In the lab, LaOBr (P4/nmm) shows a density of 6.11 g/cm³ (PbFCl type, X-ray density from lattice constants, X-ray diffraction). When LaOBr in P4/nmm, #129 is calculated with DFT-r2SCAN, the energy above hull is 0.0 meV/atom, the cohesive energy is 6.00 eV/atom and the density is 5.94 g/cm³.
We ran DFT-r2SCAN on La₂ZrIrAs₂O₂ in P-4m2, #115 and found that its elastic constant (C11) is 176 GPa, its elastic constant (C12) is 84.1 GPa, its elastic constant (C13) is 64.1 GPa, its elastic constant (C33) is 112 GPa, its elastic constant (C44) is 38.9 GPa and its elastic constant (C66) is 56.2 GPa.
We ran DFT-r2SCAN on Sc₃Zn₄Sn₂ in C2/m, #12 and found that its nearest neighbours (Zn–Zn) is 2.42 Å, its nearest neighbours (Zn–Sn) is 2.64 Å and its nearest neighbours (Sc–Zn) is 2.89 Å.
We ran r²SCAN+rVV10 on AlGeTe in R-3m, #166 and found that its density is 4.47 g/cm³, its energy above competing phases is -35 meV/atom and its cohesive energy is 3.77 eV/atom.
We ran r²SCAN+U on TlSr₂Cu₂AmO₇ in Pmm2, #25 and found that its energy above hull is 34 meV/atom, its density is 8.04 g/cm³ and its formation energy with spin-orbit coupling is -2.066 eV/atom.
When La₄Ir₂Te in R-3m, #166 is calculated with r²SCAN+rVV10, the states at the Fermi level is 0.37 per eV per atom.
We ran r²SCAN+rVV10 on Ba₃As₂P in P-62m, #189 and found that its bulk over shear modulus is 2.07, its longitudinal sound speed is 3.69 km/s, its transverse sound speed is 2.00 km/s, its mean sound speed is 2.23 km/s, its Debye temperature is 204 K and its minimum lattice thermal conductivity is 0.40 W/(m K).
We ran r²SCAN+U on Na₃GaCr₂O₆ in C2/m, #12 and found that its electron mass (along a) is 3.7 m_e, its electron mass (along b) is 5.1 m_e and its electron mass (normal to the ab plane) is 6.5 m_e.
When AgNpCl6 in C2/m is calculated with r²SCAN+rVV10 shifted to the HSE06 gap, the computed onset above band gap is 0.14 eV, the onset of direct absorption at 10 per μm is 1.71 eV, the direct absorption at 589 nm is 22 per μm and the efficiency of an ideal solar cell 0.5 μm thick by direct absorption is 12.8 %.
We ran r²SCAN+rVV10 with HSE06 band edges on GaN(11-20) (P6₃mc) covered by BaO₂(001) (I4/mmm) and found that its valence offset (film less substrate) is -1.28 eV and its conduction offset (film less substrate) is -0.624 eV.
We ran HSE06 + spin-orbit coupling on Bi3SeS3 in P21/m and found that its undoped Seebeck coefficient (300 K) is -2 μV/K, its undoped Seebeck coefficient (600 K) is -5 μV/K and its undoped Seebeck coefficient (900 K) is -9 μV/K.
We ran DFT-r2SCAN on BaIr₂Ga₂ in Fddd, #70 and found that its field gradient Vzz (Ba) is -11.8 ×10²¹ V/m², its field gradient's asymmetry (Ba) is 0.97, its quadrupole coupling size (Ba) is 67.4 MHz, its highest NQR line (Ba) is 38.6 MHz, its field gradient Vzz (Ga) is 13.6 ×10²¹ V/m² and its field gradient's asymmetry (Ga) is 0.77.